Computed values

## In2SnO5 (Cmcm), Ge_In, substituted fraction x = 1/8
LDA results
remark: doubtful: it includes the strain energy of another functional's geometry
substitution energy: 0.75 eV

## TiTaCo2Al4 (Pmm2), Mo substituting for Ta, 1 in 4
BEEF-vdW results
substitution energy: -0.22 eV

## NbIr (P4/mmm), Y_Nb, substituted fraction x = 1/16
HSE06 results
remark: doubtful
substitution energy: 0.71 eV

## BaSi2 (P4332), Pb substituting for Si, 1 in 32
SevenNet-l3i5 (machine-learned potential) results
substitution energy: 0.18 eV